First-principles data

formula; space group; case; method; remark; result; lab value
rhombohedral Ru (11-20); R-3m; 6.7 Å thick film; DFT-LDA; -; work function Φ 4.8 eV; Ru (hexagonal close packed, P63/mmc): work function 4.71 eV
tetragonal Tl2NiFeF6; I4/mmm; -; r2SCAN+U; -; average volume per atom 14 A^3/atom; -
orthorhombic VNi2; Cmcm; -; MACE-MPA-0 (machine-learned potential); -; "VRH shear modulus G 75.00 GPa; aggregate Young's modulus Y (VRH) 199.5 GPa; Poisson's ratio (Hill) 0.330; polycrystalline longitudinal sound velocity 6.064 km/s; vt (polycrystal) 3.055 km/s; elastic Debye temperature θD 450.6 K"; -
NiSi on an AlP(110) substrate; -; -; r2SCAN with HSE06 band edges; "this method failed a lab check: a barrier's change between two contacts on one III–V crystal; this method failed a lab check: a barrier's change between two nitrides or other such compounds on Si or Ge"; "electron barrier height 0.62 eV; hole barrier height 1.64 eV"; -
rhombohedral Mg2Pd4AuTe; R-3m; -; r²SCAN; -; "average Bader volume of Mg 5.7 Å3; average Bader volume of Pd 20.0 Å3; average Bader volume of Au 21.0 Å3; average Bader volume of Te 21.5 Å3"; -
IrSn4; P3121; (10-10) surface, ending in 2 Sn over Sn; r²SCAN; -; work function Φ 4.2 eV; -
triclinic C6H11O5N; P1; -; r2SCAN+rVV10 shifted to the HSE06 gap; -; "energy at which direct absorption first reaches 1 per micrometre 6.75 eV; calculated onset–gap separation (E_onset − E_gap) 0.15 eV; energy at which direct absorption first reaches 10 per micrometre 7.50 eV; α_dir(589 nm) 0.00 per μm; theoretical maximum power conversion efficiency of a 0.5 μm thick solar cell from direct absorption 0.0 %"; -
Be3N2; Ia-3; electrons; r2SCAN + SOC; -; "largest ratio of power factor to scattering time at 300 K 5.3 ×10¹⁰ W/(m K² s); largest ratio of power factor to scattering time at 600 K 18 ×10¹⁰ W/(m K² s); largest ratio of power factor to scattering time at 900 K 36 ×10¹⁰ W/(m K² s)"; -
NaMo2O4F5; C2; -; HSE06+D3; -; calculated band gap 5.2 eV; -
tetragonal RuSi2; P4/mmm; -; HSE; -; E_f -0.5 eV/atom; RuSi2 (phase not stated): formation enthalpy -16 kcal/mol, or -0.231 eV/atom (298 K)
Ca2Mn2O7; P-1; -; HSE; -; calculated band gap 3.1 eV; -
amorphous Si35Ge31Se34; -; -; r2SCAN+rVV10; a learned potential made the glass; "density ρ 3.995 g cm⁻³; E-modulus 55.273 GPa; average atomic coordination 3.303; average bond length 2.394 Å; ΔE_form -0.064 eV/atom"; -